Computed values

LaBi2F11 (Ibam) by r²SCAN => average Bader volume per La atom 17.8 Å3, average Bader volume per Bi atom 14.0 Å3, average Bader volume per F atom 15.8 Å3
InGaSe2 (Imma) by r²SCAN => calculated electronic band gap 0.00 eV
Y3Mg3Pt2Al (P-62m) by r²SCAN => mean atomic volume 22.0 Å³/atom
Sr3Ga2O6(001) surface (I4/mmm), terminated by O over Sr by r²SCAN => mean tensile surface stress (τ11 + τ22)/2 1.6 N/m
Tl2BaFe3F12 (C2/m) by r²SCAN+U => ΔE_hull 8 meV/atom, mass density 5.39 g/cm³, formation energy per atom including spin-orbit coupling -2.736 eV per atom
Ta2Mo2AgCu3 (P4mm) by SCAN (remark: doubtful: it includes the strain energy of another functional's geometry) => heat of formation 0.23 eV per atom
dimagnesium titanate (P4122), Li atom occupying a Mg lattice site, on the 4c site with fractional coordinates (0.25, 0.25, 0.38) by HSE06 => (+1/-1) thermodynamic transition level above the valence band edge 1.02 eV, (+1/-1) thermodynamic transition level below the conduction band edge 4.21 eV
CuInW2O8 (C2/c) by r²SCAN => W 5d electron count per atom (filled states) 3.1, DOS-weighted average of E − E_VBM over occupied W 5d states -6.60 eV, O 2p electron count per atom (filled states) 4.9, DOS-weighted average of E − E_VBM over occupied O 2p states -5.18 eV
Sr3Y2PuN6 (C2/m) by r²SCAN => mean atomic volume 16.1 Å³/atom
GaAl2NP2 (Imm2) by PET-OMAD-S+D3(BJ) (machine-learned potential) => lowest zone-center optical phonon frequency (negative if imaginary) 131.8 1/cm, lattice thermal conductivity (κxx + κyy + κzz)/3 at 300 K 28.02 W/(m K), average lattice thermal conductivity of the isotopically pure crystal at 300 K 28.58 W/(m K)
calcium selenogallate (Cccm) by PET-MAD-S 1.6 (machine-learned potential) => Hill-averaged shear modulus GH 20.40 GPa, modulus of elasticity (Hill average) 51.61 GPa, highest Γ-point phonon frequency of the simulation cell 291.7 1/cm, Poisson's ratio from the Hill-averaged bulk and shear moduli 0.265, polycrystalline P-wave velocity 3.717 km s⁻¹, S-wave velocity of the polycrystalline material 2.102 km s⁻¹
PdPtCu (P3m1) by r²SCAN => incompressibility 207 GPa